First-principles data

crystal	space group	theory	remark	ΔH_mix relative to CsSe3 (P-1) and RbSe3 (P-1) [meV atom⁻¹]
triclinic ordered Cs0.5Rb0.5Se3	#1	HSEsol	doubtful: it includes the strain energy of another functional's geometry	2.566